{"compound": "MgBr2 on MoSTe", "method": "r²SCAN+rVV10 with HSE06 band edges", "conduction band step from MoSTe to MgBr₂ [eV]": 1.07}
{"compound": "2D heterostructure Mo₀.₂₅W₀.₇₅Se₂/MoTeS", "method": "r²SCAN+rVV10 with HSE06 band edges", "conduction band step from MoTeS to Mo₀.₂₅W₀.₇₅Se₂ [eV]": 1.11}
{"compound": "Mo0.5W0.5Se2 on PtSSe", "method": "r²SCAN+rVV10 with HSE06 band edges", "conduction band step from PtSSe to Mo₀.₅W₀.₅Se₂ [eV]": 0.189}
{"compound": "2D heterostructure antimonene/GaGeTe", "method": "r²SCAN+rVV10 with HSE06 band edges", "conduction band step from GaGeTe to antimonene [eV]": 0.340}
{"compound": "MgBr2 on Mo0.75W0.25Te2", "method": "r²SCAN+rVV10 with HSE06 band edges", "conduction band step from Mo₀.₇₅W₀.₂₅Te₂ to MgBr₂ [eV]": 1.47}
{"compound": "2D heterostructure InOCl/In2Se3-tet", "method": "r²SCAN+rVV10 with HSE06 band edges", "conduction band step from In₂Se₃-tet to InOCl [eV]": -0.472}
{"compound": "2D heterostructure SbI₃/ZrS₂", "method": "r²SCAN+rVV10 with HSE06 band edges", "conduction band step from ZrS₂ to SbI₃ [eV]": 0.948}
{"compound": "PtTeS on MoTe2", "method": "r²SCAN+rVV10 with HSE06 band edges", "remark": "unreliable, as it has next to no gap", "conduction band step from MoTe₂ to PtTeS [eV]": -1.161}
{"compound": "2D heterostructure BiOCl/ZrS₃", "method": "r²SCAN+rVV10 with HSE06 band edges", "conduction band step from ZrS₃ to BiOCl [eV]": -0.0679}
{"compound": "2D heterostructure Ca(OH)₂/PbI₂", "method": "r²SCAN+rVV10 with HSE06 band edges", "conduction band step from PbI₂ to Ca(OH)₂ [eV]": 3.28}
{"compound": "MgCl2 on PtSeS", "method": "r²SCAN+rVV10 with HSE06 band edges", "conduction band step from PtSeS to MgCl₂ [eV]": 2.85}
{"compound": "2D heterostructure BN/GeH", "method": "r²SCAN+rVV10 with HSE06 band edges", "conduction band step from GeH to BN [eV]": 2.13}
{"compound": "2D heterostructure ZrSe₂/PtSeTe", "method": "r²SCAN+rVV10 with HSE06 band edges", "remark": "unreliable, as it has next to no gap", "conduction band step from PtSeTe to ZrSe₂ [eV]": -1.007}
{"compound": "PtTeSe on Mo0.75W0.25Te2", "method": "r²SCAN+rVV10 with HSE06 band edges", "conduction band step from Mo₀.₇₅W₀.₂₅Te₂ to PtTeSe [eV]": -0.593}
{"compound": "2D heterostructure Bi₂Te₂Se/Bi₂Te₃", "method": "r²SCAN+rVV10 with HSE06 band edges", "conduction band step from Bi₂Te₃ to Bi₂Te₂Se [eV]": 0.0899}
{"compound": "2D heterostructure MoSeTe/PtSe₂", "method": "r²SCAN+rVV10 with HSE06 band edges", "conduction band step from PtSe₂ to MoSeTe [eV]": 0.551}
{"compound": "Mo0.25W0.75Se2 on WSeS", "method": "r²SCAN+rVV10 with HSE06 band edges", "conduction band step from WSeS to Mo₀.₂₅W₀.₇₅Se₂ [eV]": 0.439}
{"compound": "HfNCl on SnS2", "method": "r²SCAN+rVV10 with HSE06 band edges", "conduction band step from SnS₂ to HfNCl [eV]": 0.827}
{"compound": "2D heterostructure PtO₂/SnSe₂", "method": "r²SCAN+rVV10 with HSE06 band edges", "conduction band step from SnSe₂ to PtO₂ [eV]": 0.404}
{"compound": "2D heterostructure Mo₀.₇₅W₀.₂₅S₂/PtSeTe", "method": "r²SCAN+rVV10 with HSE06 band edges", "conduction band step from PtSeTe to Mo₀.₇₅W₀.₂₅S₂ [eV]": -0.315}
{"compound": "CdCl2 on MoTe2", "method": "r²SCAN+rVV10 with HSE06 band edges", "conduction band step from MoTe₂ to CdCl₂ [eV]": 0.157}
{"compound": "2D heterostructure BiOCl/MgPSe₃", "method": "r²SCAN+rVV10 with HSE06 band edges", "conduction band step from MgPSe₃ to BiOCl [eV]": -1.14}
{"compound": "2D heterostructure MoSe₂/MoTe₂", "method": "r²SCAN+rVV10 with HSE06 band edges", "conduction band step from MoTe₂ to MoSe₂ [eV]": -0.0442}